## Ti3VC2N2 (P4mm)
SCAN results
volume of the conventional unit cell (8 atoms): 76.00 Å³

## Mn2CoN (P-6m2)
DFT-PBEsol results
volume of the conventional unit cell (4 atoms): 35.81 Å³
volume per atom: 8.953 Å³

## trigonal CaAt2 (P-3m1)
DFT (LDA) results
volume of the conventional unit cell: 121.7 Å³
number of atoms in the cell: 3

## Ca2IrCuN2 (Pmmm)
optB88-vdW results
volume of the conventional unit cell: 97.31 Å³
number of formula units Z: 1
volume per atom: 16.22 Å³

## TaCl5 (C2/m)
PET-OMat (a learned potential that was trained on PBE), at its own relaxed structure and not DFT's results
volume of the conventional unit cell (72 atoms): 2486 Å³

## tetragonal Sr5Pt2Sn (I4/mcm)
DFT-r2SCAN results
volume of the conventional unit cell: 1045 Å³
number of formula units Z: 4

## orthorhombic PdSc2O4 (Cmce)
DFT-r2SCAN results
volume of the conventional unit cell (28 atoms): 341.9 Å³
volume per atom: 12.21 Å³

## Cr3Co (Pmmm)
MEAM (force field) results
volume of the conventional unit cell: 46.84 Å³
number of atoms in the cell: 4
volume per atom: 11.71 Å³

## orthorhombic MgMn4Ge3 (Pnma)
DFT-r2SCAN results
volume of the conventional unit cell: 512.0 Å³
number of atoms in the cell: 32

## tetragonal Ag3NiF6 (P4/mmm)
r2SCAN+U results
volume of the conventional unit cell: 141.5 Å³
number of atoms in the cell: 10

## Al2SbAs (Pmc21)
PET-OMAD-S (machine-learned potential) results
volume of the conventional unit cell: 206.7 Å³
number of atoms in the cell: 8

## cubic Nb (Im-3m)
PET-OMat-S (machine-learned potential) results
volume of the conventional unit cell (2 atoms): 36.58 Å³